DFT results

When CaLaPd$_2$As$_2$ (space group P$\bar{3}$m1) (under uniaxial strain of +2.4% in the [11$\bar{2}$0] direction) is calculated with OFR2, the electronic density of states near the Fermi level (within about 0.2 eV) is 0.313 states/eV per atom.

We ran LDA on ordered AlP$_{0.75}$Sb$_{0.25}$ (space group Pmm2) and found that its V/N is 21.9 Å³ per atom.

When BaAl$_2$Se$_4$ (space group I4/m) is calculated with r2SCAN+rVV10, the electric field gradient V$_{zz}$ at Ba is 14.1 ×10²¹ V/m², the η$_Q$(Ba) is 0.00, the Ba NQCC (absolute value) is 80.3 MHz, the Ba NQR frequency ν$_{NQR}$ (highest line) is 40.2 MHz, the electric field gradient V$_{zz}$ at Al is -0.40 ×10²¹ V/m² and the η$_Q$(Al) is 0.00.

When amorphous silicon yttrium oxynitride (Si$_{0.72}$Y$_{0.28}$O$_{0.709}$N$_{0.768}$) is calculated with r2SCAN+rVV10 (remark: a learned potential made the glass), the mean Z*_N is -2.42 e, the mean Z*_O is -2.10 e, the mean Z*_Si is 3.20 e and the mean Z*_Y is 3.71 e.